Computed values

a-(Ta₂O₅)₀.₅₆₂(WO₃)₀.₄₃₈ / r2SCAN+rVV10 (remark: a learned potential made the glass) / harmonic c_V at 500 K: 0.354 J/g·K / harmonic c_V at 600 K: 0.367 J/g·K
a-As₂₂Te₄₉S₂₉ (at.%) / r2SCAN+rVV10 (remark: a learned potential made the glass) / harmonic c_V at 500 K: 0.277 J/g·K / harmonic c_V at 600 K: 0.278 J/g·K